Computed values

Calculations on tetragonal VLi2NaSe4 in #121 with r2SCAN+rVV10 yield a V 3d PDOS per atom integrated over occupied states of 3.7, a VBM-referenced center of mass of the occupied V 3d partial DOS of -2.08 eV, a Se 4p PDOS per atom integrated over occupied states of 4.8 and a VBM-referenced center of mass of the occupied Se 4p partial DOS of -1.69 eV.